Simulation summary

AlSiO3 in P-31m, trigonal (evaluated at temperature T = 600 K) was studied in DFT (r2SCAN), where its upper cut-off frequency enclosing 50% of the integrated spectral thermal conductivity κ(ω) equals 126 1/cm and its upper cut-off frequency enclosing 90% of the integrated spectral thermal conductivity κ(ω) equals 355 1/cm.
Within DFT (r2SCAN), K2Hf3OF12 in R-3m (at 300 K) is found to have an upper cut-off frequency enclosing 50% of the integrated spectral thermal conductivity κ(ω) of 54 1/cm and an upper cut-off frequency enclosing 90% of the integrated spectral thermal conductivity κ(ω) of 130 1/cm.
Within r²SCAN+rVV10, VP2S6 in P1, triclinic (evaluated at temperature T = 600 K) is found to have an upper cut-off frequency enclosing 50% of the integrated spectral thermal conductivity κ(ω) of 54 1/cm and an upper cut-off frequency enclosing 90% of the integrated spectral thermal conductivity κ(ω) of 107 1/cm.
CeLa2Cs2S6 in C2/m, monoclinic (evaluated at temperature T = 300 K) was studied in r²SCAN+rVV10, where its upper cut-off frequency enclosing 50% of the integrated spectral thermal conductivity κ(ω) equals 59 1/cm and its upper cut-off frequency enclosing 90% of the integrated spectral thermal conductivity κ(ω) equals 114 1/cm.